Simulation summary

Calculations on HfAlSiTiOx glass (Hf:Al:Si:Ti = 55:25:13:7) with r2SCAN+rVV10 (remark: a learned potential made the glass) yield a phonon entropy Sph (T = 300 K) of 2.12 k_B per atom and an E_ZPE of 78.3 meV/atom. Calculations on hafnium germanium silicon oxide glass (Hf0.58Ge0.3Si0.12O2) with r2SCAN+rVV10 (remark: a learned potential made the glass) yield a phonon entropy Sph (T = 300 K) of 2.30 k_B per atom and an E_ZPE of 75.4 meV/atom.